Computed values

CaY5Al2 [I4/mmm] / r²SCAN / computed band gap E_g: 0.00 eV
IrTe2 [Pa-3] / r2SCAN+rVV10 / G: 63 GPa / Young's modulus E: 161 GPa
TaMo2S5Te [P3m1] / r2SCAN+D3(BJ) / softest optical mode frequency at q = 0 (negative if unstable): 21.88 cm^-1
As2Cl5 [P-1] / rev-vdW-DF2 / density: 2.54 g/cm^3 / energy relative to competing phases: 58 meV per atom